{"compound": "rutile GeO2", "experiment": "bulk modulus 258 GPa (rutile, K' assumed 7)", "method": "revTPSS, Reuss's bound, as under hydrostatic pressure", "compression modulus [GPa]": 228}
{"compound": "IrAlO4", "space_group": "Cmmm, orthorhombic", "method": "SevenNet-l3i5 (machine-learned potential)", "compression modulus [GPa]": 219}